CaFe2Si2 (space group I4/mmm, No. 139) by DFT-r2SCAN (remark: other calculations of this phase find no net moment) -> total spin moment 4.04 μB per formula unit
ThTiGe3 (space group P63/mmc, No. 194) by DFT-r2SCAN -> total magnetic moment 0.00 μB per formula unit
Sr2La2CuO2N2 (space group I4/mmm, No. 139) by DFT-r2SCAN -> net moment 0.00 μB/formula unit
MnCN2 (space group R-3m, No. 166) by DFT-HSE06 -> net moment 0.00 μB/formula unit
Y3SbSe (space group Pnma, No. 62) by r2SCAN+rVV10 -> net magnetic moment 0.00 μB per formula unit
GdTmIn (space group P63/mmc, No. 194) by DFT-HSE06 (remark: another spin order may be lower) -> total spin moment 8.07 μB per formula unit
Ti2NbCr3Si3 (space group Amm2, No. 38) by DFT-r2SCAN -> M_tot per f.u. 5.21 μ_B
V3Co2NiSi3 (space group P3m1, No. 156) by DFT-PBE (remark: another spin order may be lower) -> total magnetic moment per formula unit 0.54 μB
Ta3VRe2Al2 (space group C2, No. 5) by DFT-r2SCAN -> total spin moment per formula unit 0.00 μB
CsMnBiCl6 (space group P312) by DFT-HSE06 -> total spin moment 5.00 μB/formula unit
Hf2SnO6 (space group Pbcn, No. 60) by DFT-HSE06 -> net magnetic moment 0.00 μB per formula unit
FeGeAl (space group I4mm, No. 107) by DFT-r2SCAN (remark: other calculations of this phase find no net moment) -> total spin moment per formula unit 1.00 μB